{"formula": "V2TaNbS8", "sg": "C2/m", "xc": "DFT-LDA", "unit cell volume [Å³]": 405.9, "number of formula units Z": 2}
{"formula": "LiSnS3", "sg": "P4mm", "xc": "MACE-MPA-0 (machine-learned potential)", "conventional cell volume [Å³]": 120.3, "number of formula units Z": 1}
{"formula": "CsHgTlCl6", "sg": "P312", "xc": "DFT (PBEsol)", "unit-cell volume [Å³]": 309.5, "number of formula units Z": 1}
{"formula": "Zn4Ga6Al5In", "sg": "C2/m", "xc": "DFT (PBEsol)", "unit cell volume [Å³]": 536.9, "number of formula units Z": 2, "volume per atom [Å³]": 16.78}
{"formula": "VTiCN", "sg": "P4/nmm", "xc": "MACE-MPA-0 (machine-learned potential)", "unit cell volume [Å³]": 75.94, "number of atoms in the cell": 8, "volume per atom [Å³]": 9.493}
{"formula": "ordered InP0.25As0.75", "sg": "Cm", "xc": "optB88-vdW", "unit cell volume (32 atoms) [Å³]": 932.9}
{"formula": "CaAg2ZrF8", "sg": "Pmmm", "xc": "r2SCAN meta-GGA", "unit cell volume (Z = 1) [Å³]": 166.6, "volume per atom [Å³]": 13.88}
{"formula": "SrCeTa2O8", "sg": "C2", "xc": "r2SCAN meta-GGA", "unit-cell volume (Z = 2) [Å³]": 315.4}
{"formula": "VMo2SiC", "sg": "Cmcm", "xc": "r2SCAN meta-GGA", "cell volume V [Å³]": 251.2, "number of atoms in the cell": 20}
{"formula": "MgPd3Cu2", "sg": "P-3m1", "xc": "DFT (PBEsol)", "unit-cell volume (6 atoms) [Å³]": 81.73}
{"formula": "TlAsSe2", "sg": "P1", "xc": "r2SCAN meta-GGA", "unit-cell volume [Å³]": 482.9, "number of atoms in the cell": 16}
{"formula": "Pt10GaPb", "sg": "Pmmm", "xc": "r²SCAN+rVV10", "unit cell volume [Å³]": 187.2, "number of atoms in the cell": 12, "volume per atom [Å³]": 15.60}
{"formula": "MgHf2Ni4Al", "sg": "P-3m1", "xc": "MACE-MPA-0 (machine-learned potential)", "unit cell volume (Z = 1) [Å³]": 119.3}
{"formula": "W2Se3S", "sg": "Cm", "xc": "PET-OMat-S+D3(BJ) (machine-learned potential)", "cell volume V [Å³]": 466.3, "number of formula units Z": 4, "volume per atom [Å³]": 19.43}
{"formula": "Cs2NaMnH6", "sg": "P-3m1", "xc": "AM05", "unit cell volume (10 atoms) [Å³]": 196.4}
{"formula": "HfPtPdCu", "sg": "I-4m2", "xc": "r2SCAN meta-GGA", "volume of the conventional unit cell (8 atoms) [Å³]": 122.9}
{"formula": "AuMn", "sg": "P4/nmm", "xc": "DFT (PBEsol)", "remark": "not the ground state", "unit cell volume [Å³]": 61.52, "number of formula units Z": 2}
{"formula": "Mg2Zn2Se3Te", "sg": "C2", "xc": "MACE-MPA-0 (machine-learned potential)", "unit cell volume [Å³]": 431.5, "number of formula units Z": 2}
{"formula": "TiSiGe", "sg": "Amm2", "xc": "HISS", "conventional cell volume (12 atoms) [Å³]": 176.4}
{"formula": "antifluorite K2Se", "sg": "Fm-3m", "xc": "r²SCAN+rVV10", "cell volume V [Å³]": 443.9, "number of formula units Z": 4}
{"formula": "YScSiS", "sg": "Cmcm", "xc": "DFT (PBEsol)", "volume of the unit cell (Z = 4) [Å³]": 303.8}
{"formula": "B20 CoSi", "sg": "P213", "xc": "revTPSS", "volume of the unit cell [Å³]": 83.92, "number of formula units Z": 4}
{"formula": "CrFeCoSi", "sg": "F-43m", "xc": "DFT-LDA", "unit cell volume (16 atoms) [Å³]": 166.4}
{"formula": "Ru2Ni3Ag", "sg": "P4/mmm", "xc": "DFT (PBEsol)", "unit-cell volume (6 atoms) [Å³]": 74.55, "volume per atom [Å³]": 12.43}